crystal; functional; remark; Schottky barrier Φn [eV]; Schottky barrier Φp [eV]
Ti3AlC2 contact to AlGaN2(10-10); r²SCAN with HSE06 band edges; this method failed its lab check; 1.74; 2.44
cubic C(100) with a cubic V3Sb(100) overlayer; r²SCAN+rVV10 with HSE06 band edges; this method failed a lab check: a barrier's change between two metals on one substrate; 3.62; 1.69